DFT results

* Ag2BeGeS4 (I-4, no. 82), v_Be defect: r2SCAN with HSE06 band edges (remark: further charges may be stable) unpaired electrons (charge +2) 0.00, unpaired electrons (charge +1) 1, unpaired electrons (charge -1) 1, unpaired electrons (charge -2) 0.00
* C15H10CdO6 (P2/c, no. 13), S_O defect, 4g site at (0.15, 0.13, 0.43): r2SCAN+rVV10 with HSE06 band edges unpaired electrons (charge +1) 1, unpaired electrons (charge 0) 0.00
* La2O2Te (I4/mmm, no. 139), Cl_O defect: r2SCAN with HSE06 band edges (remark: further charges may be stable) unpaired electrons (charge +1) 0.00, unpaired electrons (charge 0) 1
* orthorhombic Bi2SiO5 (Cmc21, no. 36), Pb_Bi defect: r2SCAN with HSE06 band edges unpaired electrons (charge +1) 0.00, unpaired electrons (charge 0) 1, unpaired electrons (charge -1) 0.00